Calculated properties

r²SCAN run on intermetallic Ti₂In (I4/mmm, #139) finished: real permittivity ε′ at 633 nm = 3.2, imaginary permittivity ε″ at 633 nm = 21
r²SCAN run on Sc5Ru4Pt (P4/mmm) finished: real permittivity ε′ at 633 nm = 1.6, imaginary permittivity ε″ at 633 nm = 11
r²SCAN run on intermetallic MgNi₂Al₂ (P4/mbm, #127) finished: real permittivity ε′ at 633 nm = -3.2, imaginary permittivity ε″ at 633 nm = 25
r²SCAN run on intermetallic La₃IrPt₂Sn₃ (P6̄2m, #189) finished: real permittivity ε′ at 633 nm = 3.7, imaginary permittivity ε″ at 633 nm = 21
r²SCAN run on intermetallic YMgAl (Imma, #74) finished: real permittivity ε′ at 633 nm = -3.3, imaginary permittivity ε″ at 633 nm = 21
r²SCAN run on intermetallic FeNi₂Ir (Pmmn, #59) finished: real permittivity ε′ at 633 nm = 1.3, imaginary permittivity ε″ at 633 nm = 39
r²SCAN run on layered perovskite RuSr₂O₄ finished: real permittivity ε′ at 633 nm = 4.8, imaginary permittivity ε″ at 633 nm = 0.16
r²SCAN run on scandium zirconium germanide (ScZrGe) (I4/mmm, #139) finished: real permittivity ε′ at 633 nm = 8.1, imaginary permittivity ε″ at 633 nm = 20